DFT results

With r²SCAN, we obtain for rhombohedral RbNa$_2$Li$_3$P$_2$ [R-3m, #166] a volume of 23.3 Å³ per atom.

Calculations on CaHf15C8N8 [Pm] with LDA yield a volume of 11.7 Å³ per atom.

With r²SCAN, we obtain for Sn3Ge5 [P-43m] a volume of 27.3 Å³ per atom.

With r²SCAN, we obtain for monoclinic MnFe$_6$Ga$_3$ [P2$_1$/m, #11] a volume of 12.7 Å³ per atom.

Calculations on tetragonal CaCoN [P4$_2$/mmc, #131] with GGA-PBEsol yield a volume of 14.3 Å³ per atom.

With r²SCAN, we obtain for K3Ta2As [Cmcm] a volume of 47.2 Å³ per atom.

Calculations on Ba2MnTaS6 [Fm-3m] with r²SCAN yield a volume of 22.9 Å³ per atom.

Calculations on rhombohedral RbFeF$_6$ [R-3m, #166] (parallel spins) with WC yield a volume of 16.0 Å³ per atom.